Computed values

Q: What does r2SCAN + SOC give for Hf₃NbMn₄ (space group Pmmm)?
A: The Nb orbital magnetic moment (spin quantization axis along c) is -0.025 Bohr magnetons and the Nb orbital magnetic moment (spin quantization axis along b) is -0.026 Bohr magnetons.

Task: estimate the r²SCAN result for Ag₆ZrF₁₂ (space group R-3).
Answer: mean on-site force constant Φ_ii of Ag 92 N/m, mean on-site force constant Φ_ii of Zr 411 N/m and mean on-site force constant Φ_ii of F 72 N/m

Q: What does r2SCAN+rVV10 with HSE06 band edges give for O-site S in α-molybdic anhydride (space group Pnma) (Wyck. 4c, x/a = 0.23, y/b = 0.25, z/c = 0.03) (remark: further charges may be stable)?
A: The number of singly occupied orbitals in the +4 charge state is 2, the number of singly occupied orbitals in the +2 charge state is 0.00 and the number of singly occupied orbitals in the 0 charge state is 0.00.

Q: What does r²SCAN give for a (10-12)-oriented surface of ScTiSbO₆ (space group P-31c) (outermost layer 2 O, subsurface 2 O and TiSb)?
A: The outward relaxation of surface O atoms relative to the slab center is -0.03 Å.

Task: estimate the r²SCAN result for a (101)-oriented surface of Y₃Ni₄B₄C₃ (space group I4/mmm) (outermost layer Ni, subsurface B, C and Y).
Answer: work function Φ 4.1 eV

Q: What does r2SCAN+rVV10 give for a neutral Zr vacancy in Zr₂PdNiCu₂Ga₂ (space group P-4m2) (32-atom cell, μ_i = μ_i(pure element))?
A: The formation energy E_f is 0.8 eV.

Q: What does r²SCAN give for antifluorite diiridium phosphide?
A: The bare Drude plasma energy is 7.94 eV, the lowest plasmon energy is 10.63 eV, the solar absorptance of an opaque sample is 35 %, the T_vis of a 10 nm film is 45 % and the average interband ε₂ between 800 and 2500 nm is 11.

Task: estimate the r²SCAN result for La₂Mn₃Sn₅ (space group Ibam).
Answer: calculated band gap E_g 0.0 eV

Q: What does r2SCANh give for Ba₆Mo₅O₂₀(BO₃) (space group P-1)?
A: The formation enthalpy is -2.7 eV atom⁻¹.

Q: What does r2SCAN+U+rVV10 give for MnGeO₂Br (space group P2₁/m)?
A: The electron effective mass m_n* (density of states) is 6.8 m₀, the effective density of states for electrons at T = 300 K is 4.4e+20 cm^-3, the separation between the lowest conduction band and the next one of the same spin is 0.00 eV, the effective mass (holes) is 4.9 m₀, the valence band DOS mass is 9.0 m₀ and the effective density of states for holes at T = 300 K is 6.8e+20 cm^-3.

Q: What does r2SCAN+rVV10 and r2SCAN give for C3H8CaNO7P (space group P21)?
A: The dimensionless Fröhlich coupling strength for electrons is 6.41, the valence-band Fröhlich constant is 12.5 and the mean longitudinal optical phonon energy is 57 meV.

Q: What does r²SCAN give for Ir₄AgB₃ (space group Pmmm)?
A: The σ_abs/V for a small spherical nanoparticle in water at λ = 400–700 nm is 13 μm²/μm³ and the σ_abs/V for a small spherical nanoparticle in water at λ = 700–1350 nm is 7.1 μm²/μm³.